DFT results

At the r²SCAN level, Eu3CdO (space group Pm-3m) shows a G-modulus of 27.1 GPa and a modulus of elasticity of 68 GPa. According to r²SCAN, In5Ga6 (space group C2/m) has a reflectivity (450 nm) of 87 %, a reflectivity (550 nm) of 86 %, a reflectivity (633 nm) of 86 % and a reflectivity (650 nm) of 86 %. At the r²SCAN level, WRh9Ga2 (space group P4/mmm) shows a Ga 4p electron count per atom (filled states) of 2.1 and a centre of gravity of the occupied Ga 4p states with respect to the Fermi energy of -3.88 eV. At the r²SCAN level, CoNiRhIr (space group R3m) shows a density of states at the Fermi level with spin-orbit coupling of 0.88 per eV per atom and a cohesive energy with SOC of 5.16 eV atom⁻¹. At the r²SCAN level, Ta7WC4 (space group Pm) shows a lattice parameter a of 5.374 Å, a lattice parameter b of 3.104 Å and a c-axis lattice parameter of 9.792 Å. According to HSE06 with spin–orbit coupling, conduction electrons in rhombohedral lithium indium phosphate has a Seebeck coefficient at 600 K and a carrier concentration of 1e+18 cm⁻³ of -509 uV/K, a Seebeck coefficient at 600 K and a carrier concentration of 1e+19 cm⁻³ of -313 uV/K and a Seebeck coefficient at 600 K and a carrier concentration of 1e+20 cm⁻³ of -136 uV/K. At the r²SCAN level, La3N2Se (space group P-3m1) shows a luminous transmittance T_lum for a 10 nm thin film of 82 %, a hyperbolic window width of 0.54 eV and a mean imaginary dielectric constant ε₂ due to interband transitions at wavelengths of 800 to 2500 nm of 7.4. According to r²SCAN, Hf2Ta6N9 (space group Amm2) has a magnetic moment per atom of 0.00 μB per atom. According to HSE06, on the structure from r2SCAN+rVV10, of the electrons alone, at long wavelengths, Pb3Hf2S7 (space group Pnma) has a birefringence Δn calculated with HSE06 of 0.062 and a refractive index from the HSE06 hybrid functional of 2.877. According to r2SCAN+rVV10, Li4IBr2Cl (space group Pmn2_1) has an effective hole mass parallel to b of 3.0 mₑ, a hole mass parallel to the c-axis of 7.5 mₑ and a hole effective mass along the a axis of 8.4 mₑ. At the r2SCAN+rVV10 level, K4La3YS8 (space group R-3m) shows an energy above the convex hull of 8 meV per atom, an atomization energy per atom of 5.03 eV atom⁻¹ and a theoretical density of 3.42 g/cm^3. At the r²SCAN level, Y6Zn2Bi (space group Immm) shows an absorptive part of the interband relative permittivity at 0.5 eV of 60, an absorptive part of the interband relative permittivity at 0.75 eV of 51, an absorptive part of the interband relative permittivity at 1 eV of 35, an absorptive part of the interband relative permittivity at 1.25 eV of 28, an absorptive part of the interband relative permittivity at 1.5 eV of 20 and an absorptive part of the interband relative permittivity at 2 eV of 15. At the HSE06 level, Ag substituting for Mg in MgSc2Ni (space group P4/mmm) (1 in 8) shows a DOS near E_F (about ±0.4 eV) of 0.546 states/eV per atom. At the r2SCAN with spin–orbit coupling level, electrons in Cs2LiNbS4 (space group P-1) shows a peak thermoelectric power factor per relaxation time at 300 K of 7.0 ×10¹⁰ W/(m K² s), a peak thermoelectric power factor per relaxation time at 600 K of 11 ×10¹⁰ W/(m K² s) and a peak thermoelectric power factor per relaxation time at 900 K of 12 ×10¹⁰ W/(m K² s). According to r²SCAN, Ta5GeSi2 (space group I4/mcm) has an absorptive part of the interband relative permittivity at 0.5 eV of 61, an absorptive part of the interband relative permittivity at 0.75 eV of 45, an absorptive part of the interband relative permittivity at 1 eV of 34, an absorptive part of the interband relative permittivity at 1.25 eV of 33, an absorptive part of the interband relative permittivity at 1.5 eV of 26 and an absorptive part of the interband relative permittivity at 2 eV of 20. At the PBEsol level, Y2BiO2 (space group I4/mmm) (+2.4% biaxial (100) strain at constant perpendicular cell length) (remark: without LO-TO splitting) shows an ω_max(Γ) of 517 cm⁻¹.